Simulation summary

Task: estimate the r2SCAN result for orthorhombic Ni₅Pt₆Ga [Cmmm].
Answer: E_above_hull 5 meV atom⁻¹, atomization energy per atom 5.25 eV/atom, N(EF) 0.85 per eV per atom, Sommerfeld parameter γ from the bare DOS at EF 24.1 mJ/(mol K²), ρ_calc 15.91 g/cm^3 and formation energy E_f calculated with spin–orbit coupling (SOC) -0.225 eV/atom

Q: What does r2SCAN give for Pd5AgSe [P4/mmm]?
A: The E_above_hull is 2 meV atom⁻¹, the atomization energy per atom is 3.84 eV/atom, the N(EF) is 0.38 per eV per atom, the Sommerfeld parameter γ from the bare DOS at EF is 6.30 mJ/(mol K²) and the ρ_calc is 10.53 g/cm^3.

Q: What does r2SCAN+rVV10 give for orthorhombic BaSrCuS₃ [Cmcm]?
A: The E_above_hull is 108 meV atom⁻¹, the atomization energy per atom is 4.57 eV/atom, the N(EF) is 0.62 per eV per atom, the Sommerfeld parameter γ from the bare DOS at EF is 8.76 mJ/(mol K²) and the ρ_calc is 4.24 g/cm^3.

Task: estimate the r2SCAN result for Ba2Pd6GeTe [C2/m].
Answer: E_above_hull 114 meV atom⁻¹, atomization energy per atom 4.17 eV/atom, N(EF) 0.33 per eV per atom, Sommerfeld parameter γ from the bare DOS at EF 7.8 mJ/(mol K²), ρ_calc 8.04 g/cm^3 and formation energy E_f calculated with spin–orbit coupling (SOC) -0.685 eV/atom

Q: What does r2SCAN give for Mo2Rh4Pt3 [C2/m]?
A: The E_above_hull is 63 meV atom⁻¹, the atomization energy per atom is 5.78 eV/atom, the N(EF) is 1.01 per eV per atom, the Sommerfeld parameter γ from the bare DOS at EF is 21.42 mJ/(mol K²), the ρ_calc is 15.04 g/cm^3 and the formation energy E_f calculated with spin–orbit coupling (SOC) is -0.217 eV/atom.

Task: estimate the r2SCAN result for BaCaPt [P4/nmm].
Answer: E_above_hull 51 meV atom⁻¹, atomization energy per atom 3.99 eV/atom, N(EF) 0.41 per eV per atom, Sommerfeld parameter γ from the bare DOS at EF 2.91 mJ/(mol K²), ρ_calc 6.58 g/cm^3 and formation energy E_f calculated with spin–orbit coupling (SOC) -0.686 eV/atom

Q: What does r2SCAN give for orthorhombic ZrPdSb [Pnma]?
A: The E_above_hull is 29 meV atom⁻¹, the atomization energy per atom is 4.92 eV/atom, the N(EF) is 0.41 per eV per atom, the Sommerfeld parameter γ from the bare DOS at EF is 2.88 mJ/(mol K²), the ρ_calc is 8.97 g/cm^3 and the formation energy E_f calculated with spin–orbit coupling (SOC) is -0.799 eV/atom.

Task: estimate the r2SCAN+U result for orthorhombic CrGeO₄ [Cmmm].
Answer: E_above_hull 35 meV atom⁻¹, N(EF) 0.08 per eV per atom, Sommerfeld parameter γ from the bare DOS at EF 1.14 mJ/(mol K²) and ρ_calc 5.51 g/cm^3

Q: What does r2SCAN give for orthorhombic EuNiGe₂ [Cmcm]?
A: The E_above_hull is 0.0 meV atom⁻¹, the atomization energy per atom is 4.31 eV/atom, the N(EF) is 0.63 per eV per atom, the Sommerfeld parameter γ from the bare DOS at EF is 5.96 mJ/(mol K²) and the ρ_calc is 7.89 g/cm^3.

Q: What does r2SCAN give for tetragonal Zr₄ReZn₃ [P4/mmm]?
A: The E_above_hull is 0.0 meV atom⁻¹, the atomization energy per atom is 4.68 eV/atom, the N(EF) is 0.40 per eV per atom, the Sommerfeld parameter γ from the bare DOS at EF is 7.60 mJ/(mol K²), the ρ_calc is 8.46 g/cm^3 and the formation energy E_f calculated with spin–orbit coupling (SOC) is -0.335 eV/atom.

Task: estimate the r2SCAN result for monoclinic La₂NiGa [P2₁/m].
Answer: E_above_hull 52 meV atom⁻¹, atomization energy per atom 4.27 eV/atom, N(EF) 0.83 per eV per atom, Sommerfeld parameter γ from the bare DOS at EF 7.80 mJ/(mol K²) and ρ_calc 6.60 g/cm^3

Q: What does r2SCAN give for orthorhombic NiCu₄Zn₃ [Immm]?
A: The E_above_hull is 4 meV atom⁻¹, the atomization energy per atom is 3.21 eV/atom, the N(EF) is 0.25 per eV per atom, the Sommerfeld parameter γ from the bare DOS at EF is 4.80 mJ/(mol K²) and the ρ_calc is 8.84 g/cm^3.